When HfMnPd6 (P4/mmm) is calculated with DFT-r2SCAN, the cell volume (8 atoms) is 122.9 Å³.
We ran PET-MAD-S 1.6 (machine-learned potential) on Ge7C3 (Imm2) and found that its cell volume V (20 atoms) is 314.7 Å³.
When Ni4Rh5 (I4/mmm) is calculated with DFT-r2SCAN, the volume of the unit cell (Z = 2) is 226.6 Å³.
We ran MACE-MPA-0 (machine-learned potential) on CoIrAl5 (Cm) and found that its unit-cell volume is 199.4 Å³ and its number of formula units Z is 2.
When PbTh2O2 (I4/mmm) is calculated with DFT-r2SCAN, the volume of the conventional unit cell (Z = 2) is 211.1 Å³.
When HfZrSnC (P63mc) is calculated with TPSS, the unit-cell volume (8 atoms) is 140.8 Å³.
When CuBiOTe (P4/nmm) is calculated with DFT-PBE, the volume of the conventional unit cell is 160.5 Å³ and the number of atoms in the cell is 8.
We ran DFT (LDA) on Al2PAs (R-3m) and found that its cell volume (hexagonal axes) is 200.5 Å³, its number of atoms in the cell is 12 and its volume per atom is 16.71 Å³.
We ran MACE-MPA-0 (machine-learned potential) on MnRhP4 (P2/m) and found that its unit cell volume (6 atoms) is 83.78 Å³.
When MgY2 (P4/mmm) is calculated with PET-MAD-S 1.6 (machine-learned potential), the volume of the unit cell is 179.0 Å³ and the number of atoms in the cell is 6.
When Al2GaB3N3P3 (P-62m) is calculated with PBEsol+D3(BJ), the volume of the unit cell (12 atoms) is 164.4 Å³ and the volume per atom is 13.70 Å³.
We ran r²SCAN+rVV10 on NaCaV2Se4 (P2/m) and found that its unit cell volume is 168.9 Å³ and its number of formula units Z is 1.
We ran DFT-PBE on W3CP2 (R32) and found that its cell volume (hexagonal axes) is 240.8 Å³ and its number of formula units Z is 3.
We ran DFT-r2SCAN on Ni3AlO6 (P21/m) and found that its volume of the conventional unit cell is 192.6 Å³ and its number of atoms in the cell is 20.
When K2MgSnTe4 (I-42m) is calculated with DFT (LDA), the conventional cell volume is 503.1 Å³ and the number of formula units Z is 2.
When Mo2CrN (P63/mmc) is calculated with DFT-r2SCAN, the cell volume (8 atoms) is 102.6 Å³.
We ran PET-OMat-S (machine-learned potential) on Fe6CrMo2Mn3 (Immm) and found that its cell volume V is 289.0 Å³ and its number of formula units Z is 2.
We ran DFT-r2SCAN on ordered Mg0.8Zn0.2O (I4/mmm) and found that its unit cell volume (20 atoms) is 187.0 Å³ and its volume per atom is 9.350 Å³.
When Th3Pt5 (P-62m) is calculated with DFT-r2SCAN, the unit cell volume (8 atoms) is 176.2 Å³.
We ran r²SCAN+rVV10 on NaSeH (R3m) and found that its cell volume (hexagonal axes) is 168.8 Å³ and its number of formula units Z is 3.
When bcc platinum is calculated with GFN1-xTB (tight binding), the cell volume (2 atoms) is 34.41 Å³ and the volume per atom is 17.21 Å³.
We ran DFT-r2SCAN on Sc2RuZn3 (P63/mmc) and found that its unit cell volume is 194.3 Å³ and its number of formula units Z is 2.
We ran DFT-PBEsol on Au2CdSiS3Se (Cm) and found that its unit cell volume (Z = 2) is 347.5 Å³ and its volume per atom is 21.72 Å³.
When CdBe3Te4 (P-43m) is calculated with r²SCAN+rVV10, the unit cell volume is 202.4 Å³, the number of formula units Z is 1 and the volume per atom is 25.30 Å³.